Simulation summary

## IrRhAl$_{2}$ [#123]
DFT-PBE results
cell volume V: 54.49 Å³
number of atoms in the cell: 4

## K2TlYO4 [P2/m]
DFT-r2SCAN results
volume of the conventional unit cell: 127.0 Å³
number of formula units Z: 1
volume per atom: 15.88 Å³

## Ga$_{4}$PAs$_{3}$ [#121]
DFT-PBE results
cell volume: 367.9 Å³
number of formula units Z: 2

## CdBe4Te5 [P-4m2]
r²SCAN+rVV10 results
unit cell volume: 491.4 Å³
number of formula units Z: 2

## Co$_{2}$MnIn [#225]
DFT-r2SCAN results
volume of the unit cell (16 atoms): 220.3 Å³

## CrGeO$_{3}$ [#14]
r²SCAN+U results
conventional cell volume (Z = 4): 194.0 Å³

## Ca$_{2}$MnI$_{6}$ [#148]
r²SCAN+rVV10 results
unit-cell volume (hexagonal axes): 1024 Å³
number of atoms in the cell: 27
volume per atom: 37.92 Å³

## KScSe2 [R-3m]
TM results
volume of the unit cell (hexagonal axes): 307.6 Å³
number of formula units Z: 3